DFT results

[r2SCAN+rVV10] CdInSbS in R3m, no. 160: volume = 30.0 A^3/atom
[HSE06+D3] Ag2SnTeSe2 in Cmc2_1, no. 36: calculated band gap = 0.86 eV
[HSE06 + spin-orbit coupling] Sr3SiO in Imma, no. 74: ratio of c-axis electrical conductivity to relaxation time at room temperature without doping = 1.5e-05 ×10¹⁸ per Ω m s, ratio of c-axis electrical conductivity to relaxation time at 600 K without doping = 0.014 ×10¹⁸ per Ω m s, ratio of c-axis electrical conductivity to relaxation time at 900 K without doping = 0.18 ×10¹⁸ per Ω m s
[r2SCAN] MgIn2GeN4 in I-42m, no. 121: highest thickness-shear piezoelectric coupling K² = 4.0 %, maximum e31,f = 0.71 C m⁻², maximum piezoelectric energy-harvesting figure of merit (FOM) = 5.1 GPa
[r2SCAN+U+rVV10] Ag3MoBr2Cl6 in C2/m, no. 12: mean Bader basin volume V_Bader of Ag = 18.1 Å3, mean Bader basin volume V_Bader of Mo = 13.6 Å3, mean Bader basin volume V_Bader of Br = 31.2 Å3, mean Bader basin volume V_Bader of Cl = 26.5 Å3
[r2SCAN] LaCo5Ga7 in Imm2, no. 44: net magnetization = 0.58 μB/atom
[r2SCAN] Na4ThW4O16 in I41/a: 6d orbital population per Th atom (occupied states) = 1.3, centre of gravity of the occupied Th 6d states with respect to the top of the valence band = -3.20 eV, 5f orbital population per Th atom (occupied states) = 0.6, centre of gravity of the occupied Th 5f states with respect to the top of the valence band = -1.98 eV, 5d orbital population per W atom (occupied states) = 3.2, centre of gravity of the occupied W 5d states with respect to the top of the valence band = -3.29 eV
[r2SCAN] CeCuCd in P-62m, no. 189: avg. Bader charge (Ce) = 1.31 e, avg. Bader charge (Cu) = -0.85 e, avg. Bader charge (Cd) = -0.46 e
[r2SCAN] Sc3Zr in P-6m2, no. 187: electron count per formula unit in the interstitial region = 0.21
[LDA] PdAuSnSb in P3m1, no. 156: near-Fermi-level density of states (DOS, window half-width ≈ 0.2 eV) = 0.404 states/eV per atom, mean Fermi velocity ⟨vF⟩ = 8.607 10⁵ m/s
[r2SCAN+rVV10] (0 0 1)-oriented SnIr2S5 surface in P2/m, no. 10, S-terminated, with Sn beneath: change in distance of the outermost S atoms from the slab midplane on relaxation = 0.00 Å
[r2SCAN with HSE06 band edges] BaLa2PtO5 in P4/mbm, no. 127, Y_Ba center: PL band width W(300 K) for hole capture by the 0 state = 0.69 eV